{"formula": "Ba2CaH6", "sg": "Fm-3m, no. 225", "xc": "DFT (PBEsol)", "conduction-band effective mass [m0]": 0.37}
{"formula": "Co5Ni3", "sg": "Cmmm, no. 65", "case": "+2.25% [100] uniaxial strain, lateral dimensions fixed", "xc": "r2SCAN meta-GGA", "density of states within about 0.2 eV of the Fermi energy [states/eV per atom]": 0.880, "spin polarization ratio near the Fermi energy [%]": -69.75, "maximum local spin moment [μ_B]": 1.950, "σ (uniaxial, tension positive) [GPa]": 5.377}
{"formula": "ordered Ba0.25Sr0.75NiSi", "sg": "I4mm, no. 107", "case": "pressurized to 4 GPa", "xc": "HSE06 hybrid DFT", "lowest optical phonon frequency at Γ (imaginary shown as negative) [1/cm]": 79.02}
{"formula": "BeCd3S4", "sg": "I-42m, no. 121", "xc": "perturbation theory (r2SCAN)", "high-frequency dielectric constant ε∞ used in the AMSET calculation": 5.4}